[HSE06 + SOC] AgInTeS4 in No. 74: S (undoped, 600 K) = -643 μV/K, S (undoped, 900 K) = -434 μV/K
[r2SCAN] BaAu2GeS4 in No. 23 (remark: signs depend on the cell's orientation): second harmonic generation (SHG) coefficient d14 = 14.0 pm/V
[r2SCAN] Pd4Au3Ga2 in No. 12: Pd–Ga nearest-neighbor distance = 2.53 Å, shortest Au–Au bond length = 2.71 Å, Pd–Au nearest-neighbor distance = 2.71 Å
[r2SCAN] YCu3Zn in No. 107: per-atom electron population of the occupied Y(4d) states = 2.3, barycentre of the filled part of the Y 4d band referenced to the Fermi energy = -2.36 eV, per-atom electron population of the occupied Cu(3d) states = 9.8, barycentre of the filled part of the Cu 3d band referenced to the Fermi energy = -3.13 eV, per-atom electron population of the occupied Zn(3d) states = 9.9, barycentre of the filled part of the Zn 3d band referenced to the Fermi energy = -7.52 eV
[r2SCAN] SrIr2Ga2 in No. 129: Bader partial charge averaged over Sr sites = 1.42 e, Bader partial charge averaged over Ir sites = -1.19 e, Bader partial charge averaged over Ga sites = 0.48 e
[r2SCAN] AgCoSe2 in C2/m: interband imaginary permittivity ε″ at 3 eV = 10, interband imaginary permittivity ε″ at 5 eV = 7.3
[r2SCAN+rVV10] cubic Si (110)/cubic RuSi (110) junction: work of separation per unit area = 3.18 J/m2, shortest distance across the interface = 2.37 Å, interfacial dipole = -0.225 eV
[r2SCAN+rVV10 with HSE06 band edges] Ba4Bi2O in No. 107, Bi_i defect, in the growth limit that most favours this defect (remark: further charges may be stable): E_f(q = +1, EF = E_VBM) = 1.21 eV, E_f(q = 0, EF = E_VBM) = 1.43 eV
[r2SCAN+U] Sr3LaCo2O8 in Cm: lanthanum electric field gradient (Vzz) = -11.7 ×10²¹ V/m², asymmetry parameter η of the La EFG tensor = 0.14, modulus of the lanthanum nuclear quadrupole coupling e²Qq/h = 58.4 MHz, highest zero-field quadrupole resonance frequency of the La nuclei = 12.5 MHz
[r2SCAN+U] NiMn2O4 in No. 43: formation energy relative to the convex hull = 68 meV per atom, D_calc = 5.13 g/cm³
[r2SCAN+rVV10] K2SrSnCl6 in No. 146: calculated smallest direct gap = 4.05 eV, calculated band gap with SOC = 3.96 eV
[HSE06] minrecordite CaZn(CO3)2, V_Zn defect (remark: further charges may be stable): (−1/−2) CTL above the VBM = 1.14 eV, (−1/−2) CTL below the CBM = 5.04 eV